Crystal & Symmetry & Functional & Result \\
\hline
CrTiTe4 & C2/m & r2SCAN+rVV10 & Cr 3d projected DOS at the Fermi level (states/eV per Cr atom) 0.26; Ti 3d projected DOS at the Fermi level (states/eV per Ti atom) 0.39; Te 5s projected DOS at the Fermi level (states/eV per Te atom) 0.007; Te 5p projected DOS at the Fermi level (states/eV per Te atom) 0.34 \\
La3ZrPd12 & P4/mmm & r2SCAN & La 5d projected DOS at the Fermi level (states/eV per La atom) 0.30; La 4f projected DOS at the Fermi level (states/eV per La atom) 0.029; Zr 4d projected DOS at the Fermi level (states/eV per Zr atom) 0.38; Pd 4d projected DOS at the Fermi level (states/eV per Pd atom) 0.042 \\
MnNi2Pt & P4/mmm & r2SCAN & Mn 3d projected DOS at the Fermi level (states/eV per Mn atom) 0.27; Ni 3d projected DOS at the Fermi level (states/eV per Ni atom) 0.48; Pt 5d projected DOS at the Fermi level (states/eV per Pt atom) 0.28 \\
V2IrPt5 & Amm2 & r2SCAN & V 3d projected DOS at the Fermi level (states/eV per V atom) 1.19; Ir 5d projected DOS at the Fermi level (states/eV per Ir atom) 1.07; Pt 5d projected DOS at the Fermi level (states/eV per Pt atom) 0.79 \\